When cubic Cs6Ga13Al4Si4As13 (space group #216) is calculated with r²SCAN+rVV10, the total spin moment is 0.00 μB/formula unit.
When tetragonal ThRuSi (space group #129) is calculated with r²SCAN, the magnetic moment per formula unit is 0.00 μB.
We ran r²SCAN on cubic TiHfZn4 (space group #216) and found that its net moment is 2.54 μB/formula unit.
When tetragonal OsO2Cl2 (space group #139) is calculated with rMS-RPBEl (remark: another spin order may be lower), the total magnetic moment is 0.66 μB/formula unit.
When K2NiF5 (space group P21/c) is calculated with r²SCAN+U, the net magnetic moment is 0.00 μB per formula unit.
When spinel MnRh2O4 is calculated with r²SCAN+U, the net moment per formula unit is 0.00 μB.
When rhombohedral FeInF6 (space group #148) is calculated with r²SCAN+U, the net moment is 0.00 μB per formula unit.
We ran r²SCAN+rVV10 on triclinic C4H13N3NiO6V2 (space group #2) and found that its net magnetic moment is 2.00 μB/formula unit.
We ran r²SCAN on tetragonal AcAu3Si (space group #107) and found that its magnetic moment is 0.00 μB/formula unit.
We ran r²SCAN on hexagonal GdCr3Ge2 (space group #191) and found that its net magnetic moment is 0.00 μB per formula unit.
When GeTe2 (space group P-3m1) is calculated with r²SCAN+rVV10, the magnetic moment per formula unit is 0.00 μB.
When SrLaY2Fe (space group P4/mmm) is calculated with r²SCAN, the total spin moment is 0.00 μB/formula unit.